Computed values

- I4/mmm TiAl3(112) on Pnnm PtO2(010): r2SCAN+rVV10 with HSE06 band edges (remark: this method failed a lab check: a barrier's change between two metals on one substrate) n-type Schottky barrier 0.89 eV, p-type Schottky barrier 1.22 eV